First-principles data

At the DFT-HSE06 level, ordered PtSSe0.5Te0.5 [P2_1/m] shows a calculated energy gap of 0.00 eV. At the DFT-r2SCAN level, ordered Ba0.5Ca0.5PdAs [P-3m1] shows a Ca quadrupolar coupling constant C_Q (absolute value) of 0.453 MHz, a highest nuclear quadrupole resonance frequency of calcium of 0.097 MHz, an electric field gradient V_zz at As of -9.43 ×10²¹ V/m², an EFG asymmetry (As) of 0.00, an As quadrupolar coupling constant C_Q (absolute value) of 70.9 MHz and a highest nuclear quadrupole resonance frequency of arsenic of 35.4 MHz. According to DFT-r2SCAN, Sc8PTe3S3 [R-3m] has an imaginary dielectric function ε_2 (interband only) at 3 eV of 7.1 and an imaginary dielectric function ε_2 (interband only) at 5 eV of 6.6. At the DFT-r2SCAN level, Fe6Zn2C [P4/mmm] shows a DOS at the Fermi level of 0.59 per eV per atom. At the DFT (LDA) level, Cu2ZnGeTe4 [Ama2] (+1.5% uniaxial strain along [010]) shows a calculated energy gap of 0.00 eV. When CrS (monoclinic, C2/c) is measured, the formation enthalpy is -155.65 kJ/mol (298 K). At the DFT-HSE06 level, CrS [P6_3/mmc] (remark: not the ground state) shows a formation energy of -0.85 eV atom⁻¹. At the MACE-MPA-0 (machine-learned potential) level, Sc6InBi2S3 [C2/m] (on the lattice of Sc6InGa2S3) shows a lowest optical-branch frequency at the BZ center (negative for an imaginary mode) of 41.98 cm-1. At the DFT-r2SCAN level, ScZr3In [Cmcm] shows a formation energy of -0.15 eV atom⁻¹. At the DFT-r2SCAN level, Ta3B4 [Immm] shows an a-axis thermal pressure coefficient at room temperature of 4.2 MPa/K, a thermal pressure slope ∂P_th/∂T along b at room temperature of 5.1 MPa/K and a ∂P_c/∂T at constant strain at room temperature of 4.9 MPa/K. According to GW (G0W0 from HSE06), ordered Sb2S1.5SeTe0.5 [P3m1] (-1.5% uniaxial strain along [1-100]) has a calculated energy gap of 0.75 eV. According to r2SCAN+rVV10, SnPO3F [P21/c] has an energy per unit area required to peel a layer from the bulk of 20.8 meV/Å^2, an energy per atom required to isolate a layer from the bulk of 48 meV per atom, a single-layer ionization energy (IE) of 6.93 eV and an electron affinity (EA) of a single layer of 2.64 eV. According to DFT-HSE06, K4HBrCl2 [P2/m] has a calculated minimum direct band gap of 5.09 eV and a calculated band gap including spin-orbit coupling of 4.91 eV. According to DFT-r2SCAN, Ca3C3Se [P-6m2] has a formation energy of -0.77 eV atom⁻¹. According to DFT-r2SCAN, YCuOS [P4/nmm] has a static dielectric constant of 20.9. According to DFT-HSE06, SrMgAg5 [I-4m2] (remark: doubtful: it includes the strain energy of another functional's geometry) has a formation energy of -0.20 eV atom⁻¹. At the DFT-r2SCAN level, Ni2CuZn5 [I4/mmm] shows a Cu quadrupolar coupling constant C_Q (absolute value) of 16.6 MHz and a highest nuclear quadrupole resonance frequency of copper of 8.28 MHz.